Calculated properties

r2SCAN meta-GGA predicts that Zr2Co5B4 in #69 has an unscreened Drude plasma energy of 3.19 eV, a smallest principal Drude plasma energy ħω_p of 2.93 eV, an energy of the lowest-lying plasmon of 18.36 eV, a −ε′/ε″ (633 nm) of 0.02, a solar absorptance at zero transmittance of 44 % and a visible light transmittance of a 10 nm film of 25 %.

r2SCAN meta-GGA predicts that CaMg2Al2 in #139 has an unscreened Drude plasma energy of 5.21 eV, a smallest principal Drude plasma energy ħω_p of 3.98 eV, an energy of the lowest-lying plasmon of 11.88 eV, a −ε′/ε″ (633 nm) of 0.70, a solar absorptance at zero transmittance of 36 % and a visible light transmittance of a 10 nm film of 29 %.